First-principles data

With DFT-r2SCAN, we obtain for intermetallic MnRh₄Al₅ [P4/mmm] an atomic volume of 13.3 Å³/atom.
Calculations on ScIrCl6 [C2] with r2SCAN+rVV10 yield a cohesive energy including spin-orbit coupling of 3.97 eV atom⁻¹.
With DFT-r2SCAN, we obtain for intermetallic La₂AgAl₇ [P4mm] a bare Drude plasma energy of 2.53 eV, a minimum unscreened ħω_p over polarizations of 2.03 eV, a lowest plasmon excitation energy of 13.23 eV, a plasmonic quality factor −ε_1/ε_2 at 633 nm of 0.14, a solar-weighted absorptance of an optically thick sample of 37 % and a daylight transmittance of a 10 nm film of 17 %.
Calculations on calcium yttrium gold selenide (CaYAuSe₃) [P2₁/m] with DFT-r2SCAN yield an elastic shear modulus of 22.0 GPa, a Young's modulus E of 57.7 GPa, a lateral contraction ratio ν of 0.31, a calculated density of 6.32 g/cm³, a bulk modulus of 50.7 GPa and a Ranganathan–Ostoja-Starzewski anisotropy index of 1.6.
Calculations on P63mc PbI2(0001) on R-3m Ca2AsI(0001) with r2SCAN+rVV10 with HSE06 band edges yield a valence band lineup (PbI₂ measured from Ca₂AsI) of -1.31 eV and a conduction band lineup (PbI₂ measured from Ca₂AsI) of -1.22 eV.
With r2SCAN+rVV10, we obtain for the tetragonal SrGa₄(112)/rhombohedral CaCN₂(011̄2) interface (remark: this method failed a lab check: work of separation) a work of separation of 0.533 J m⁻².
Calculations on intermetallic Zr₄FeCo [I422] with DFT-r2SCAN yield a calculated density of 7.08 g/cm³, a decomposition energy (negative if stable) of 84 meV/atom, a crystal binding energy relative to isolated atoms of 5.42 eV atom⁻¹ and a total density of states (TDOS) at E_F of 0.75 per eV per atom.
Calculations on α-zirconium sulphate with r2SCAN shifted to the HSE06 gap yield a direct absorption edge (α = 1 μm⁻¹) of 5.55 eV, a theoretical energy difference ΔE (absorption onset minus band gap) of 0.06 eV, a direct absorption edge (α = 10 μm⁻¹) of 5.84 eV, an optical absorption coefficient for vertical transitions at a wavelength of 589 nm of 0.00 per μm and a maximum theoretical PV efficiency for a 0.5-micrometer-thick absorber (direct absorption only) of 0.0 %.